{"formula": "SmPtP", "sg": "P-6m2", "xc": "r²SCAN", "unscreened free-carrier plasma energy ħω_p [eV]": 3.87, "minimum unscreened ħω_p over polarizations [eV]": 3.68, "lowest plasmon energy [eV]": 15.45, "solar energy absorption of an opaque layer [%]": 55, "luminous transmittance T_lum for a 10 nm thin film [%]": 37, "hyperbolic bandwidth [eV]": 0.00}
{"formula": "Rh2Ga2Ge", "sg": "P-3m1", "xc": "r²SCAN", "unscreened free-carrier plasma energy ħω_p [eV]": 5.76, "minimum unscreened ħω_p over polarizations [eV]": 4.79, "lowest plasmon energy [eV]": 18.99, "solar energy absorption of an opaque layer [%]": 44, "luminous transmittance T_lum for a 10 nm thin film [%]": 25, "hyperbolic bandwidth [eV]": 0.07}
{"formula": "MoMn2B4", "sg": "Immm", "xc": "r²SCAN", "unscreened free-carrier plasma energy ħω_p [eV]": 4.61, "minimum unscreened ħω_p over polarizations [eV]": 4.20, "solar energy absorption of an opaque layer [%]": 43, "luminous transmittance T_lum for a 10 nm thin film [%]": 21, "hyperbolic bandwidth [eV]": 0.00, "average interband ε₂ between 800 and 2500 nm": 33}
{"formula": "DyNiSb2", "sg": "P4/nmm", "xc": "r²SCAN", "unscreened free-carrier plasma energy ħω_p [eV]": 4.28, "minimum unscreened ħω_p over polarizations [eV]": 2.59, "lowest plasmon energy [eV]": 16.26, "plasmonic FOM (−Re ε/Im ε) at 633 nm": 0.23, "solar energy absorption of an opaque layer [%]": 40, "luminous transmittance T_lum for a 10 nm thin film [%]": 37}
{"formula": "Cu2NiSn", "sg": "P4/mmm", "xc": "r²SCAN", "unscreened free-carrier plasma energy ħω_p [eV]": 7.16, "minimum unscreened ħω_p over polarizations [eV]": 6.51, "lowest plasmon energy [eV]": 15.87, "plasmonic FOM (−Re ε/Im ε) at 633 nm": 0.40, "solar energy absorption of an opaque layer [%]": 34, "luminous transmittance T_lum for a 10 nm thin film [%]": 30}
{"formula": "Y4In3Al", "sg": "P4/mmm", "xc": "r²SCAN", "unscreened free-carrier plasma energy ħω_p [eV]": 3.49, "minimum unscreened ħω_p over polarizations [eV]": 2.87, "lowest plasmon energy [eV]": 12.68, "plasmonic FOM (−Re ε/Im ε) at 633 nm": 0.13, "solar energy absorption of an opaque layer [%]": 40, "luminous transmittance T_lum for a 10 nm thin film [%]": 18}
{"formula": "Mg2Rh2PdZn5", "sg": "P4/mbm", "xc": "r²SCAN", "unscreened free-carrier plasma energy ħω_p [eV]": 4.12, "minimum unscreened ħω_p over polarizations [eV]": 3.69, "lowest plasmon energy [eV]": 14.05, "plasmonic FOM (−Re ε/Im ε) at 633 nm": 0.38, "solar energy absorption of an opaque layer [%]": 39, "luminous transmittance T_lum for a 10 nm thin film [%]": 35}
{"formula": "Fe5Pt4Au", "sg": "P4/mmm", "xc": "r²SCAN", "unscreened free-carrier plasma energy ħω_p [eV]": 6.41, "minimum unscreened ħω_p over polarizations [eV]": 5.57, "lowest plasmon energy [eV]": 23.21, "solar energy absorption of an opaque layer [%]": 37, "luminous transmittance T_lum for a 10 nm thin film [%]": 17, "hyperbolic bandwidth [eV]": 0.00}
{"formula": "HfPt2Al3", "sg": "Pmc21", "xc": "r²SCAN", "unscreened free-carrier plasma energy ħω_p [eV]": 3.45, "minimum unscreened ħω_p over polarizations [eV]": 3.02, "lowest plasmon energy [eV]": 18.07, "plasmonic FOM (−Re ε/Im ε) at 633 nm": 0.07, "solar energy absorption of an opaque layer [%]": 39, "luminous transmittance T_lum for a 10 nm thin film [%]": 21}
{"formula": "BaHg3Sb", "sg": "I4mm", "xc": "r2SCAN+rVV10", "unscreened free-carrier plasma energy ħω_p [eV]": 3.50, "minimum unscreened ħω_p over polarizations [eV]": 2.80, "lowest plasmon energy [eV]": 9.50, "solar energy absorption of an opaque layer [%]": 47, "luminous transmittance T_lum for a 10 nm thin film [%]": 21, "hyperbolic bandwidth [eV]": 0.10}
{"formula": "Ti2Cu4Zn", "sg": "Immm", "xc": "r²SCAN", "unscreened free-carrier plasma energy ħω_p [eV]": 4.56, "minimum unscreened ħω_p over polarizations [eV]": 2.60, "lowest plasmon energy [eV]": 14.17, "plasmonic FOM (−Re ε/Im ε) at 633 nm": 0.36, "solar energy absorption of an opaque layer [%]": 36, "luminous transmittance T_lum for a 10 nm thin film [%]": 23}
{"formula": "Hf6RhIr5", "sg": "C2/m", "xc": "r²SCAN", "unscreened free-carrier plasma energy ħω_p [eV]": 3.47, "minimum unscreened ħω_p over polarizations [eV]": 2.33, "lowest plasmon energy [eV]": 13.75, "solar energy absorption of an opaque layer [%]": 46, "luminous transmittance T_lum for a 10 nm thin film [%]": 23, "hyperbolic bandwidth [eV]": 0.00}
{"formula": "YHfAg6", "sg": "Pmm2", "xc": "r²SCAN", "unscreened free-carrier plasma energy ħω_p [eV]": 3.93, "minimum unscreened ħω_p over polarizations [eV]": 3.47, "lowest plasmon energy [eV]": 10.38, "plasmonic FOM (−Re ε/Im ε) at 633 nm": 0.11, "solar energy absorption of an opaque layer [%]": 40, "luminous transmittance T_lum for a 10 nm thin film [%]": 32}
{"formula": "Cu2Au5Zn2", "sg": "C2/m", "xc": "r²SCAN", "unscreened free-carrier plasma energy ħω_p [eV]": 6.97, "minimum unscreened ħω_p over polarizations [eV]": 6.31, "plasmonic FOM (−Re ε/Im ε) at 633 nm": 2.0, "solar energy absorption of an opaque layer [%]": 21, "luminous transmittance T_lum for a 10 nm thin film [%]": 37, "hyperbolic bandwidth [eV]": 0.00}
{"formula": "Mg3Ag2Ga2", "sg": "Immm", "xc": "r²SCAN", "unscreened free-carrier plasma energy ħω_p [eV]": 6.41, "minimum unscreened ħω_p over polarizations [eV]": 5.39, "lowest plasmon energy [eV]": 10.99, "plasmonic FOM (−Re ε/Im ε) at 633 nm": 0.60, "solar energy absorption of an opaque layer [%]": 24, "luminous transmittance T_lum for a 10 nm thin film [%]": 15}
{"formula": "Y3Mg2Ir3Zn", "sg": "Amm2", "xc": "r²SCAN", "unscreened free-carrier plasma energy ħω_p [eV]": 3.33, "minimum unscreened ħω_p over polarizations [eV]": 3.11, "lowest plasmon energy [eV]": 13.72, "plasmonic FOM (−Re ε/Im ε) at 633 nm": 0.12, "solar energy absorption of an opaque layer [%]": 40, "luminous transmittance T_lum for a 10 nm thin film [%]": 21}
{"formula": "Ag2CuSnSe3S", "sg": "Cm", "xc": "r2SCAN+rVV10", "unscreened free-carrier plasma energy ħω_p [eV]": 2.29, "minimum unscreened ħω_p over polarizations [eV]": 2.16, "lowest plasmon energy [eV]": 1.34, "width of the transparent window on the high-energy side of the plasmon [eV]": 0.00, "solar energy absorption of an opaque layer [%]": 71, "luminous transmittance T_lum for a 10 nm thin film [%]": 65}
{"formula": "Y6Ge2SiTe3", "sg": "C2/m", "xc": "r2SCAN+rVV10", "unscreened free-carrier plasma energy ħω_p [eV]": 1.82, "minimum unscreened ħω_p over polarizations [eV]": 1.67, "lowest plasmon energy [eV]": 15.29, "solar energy absorption of an opaque layer [%]": 61, "luminous transmittance T_lum for a 10 nm thin film [%]": 41, "hyperbolic bandwidth [eV]": 0.00}
{"formula": "LaMn3Ge2", "sg": "P63/mmc", "xc": "r²SCAN", "unscreened free-carrier plasma energy ħω_p [eV]": 2.93, "minimum unscreened ħω_p over polarizations [eV]": 2.74, "lowest plasmon energy [eV]": 14.50, "solar energy absorption of an opaque layer [%]": 53, "luminous transmittance T_lum for a 10 nm thin film [%]": 31, "hyperbolic bandwidth [eV]": 0.00}
{"formula": "CaHfZr2N4", "sg": "Imma", "xc": "r²SCAN", "unscreened free-carrier plasma energy ħω_p [eV]": 5.63, "minimum unscreened ħω_p over polarizations [eV]": 5.44, "lowest plasmon energy [eV]": 2.35, "width of the transparent window on the high-energy side of the plasmon [eV]": 0.39, "plasmonic FOM (−Re ε/Im ε) at 633 nm": 2.0, "solar energy absorption of an opaque layer [%]": 36}
{"formula": "CaNi4Ge2", "sg": "P42/mnm", "xc": "r²SCAN", "unscreened free-carrier plasma energy ħω_p [eV]": 3.53, "minimum unscreened ħω_p over polarizations [eV]": 2.72, "lowest plasmon energy [eV]": 16.67, "plasmonic FOM (−Re ε/Im ε) at 633 nm": 0.44, "solar energy absorption of an opaque layer [%]": 38, "luminous transmittance T_lum for a 10 nm thin film [%]": 29}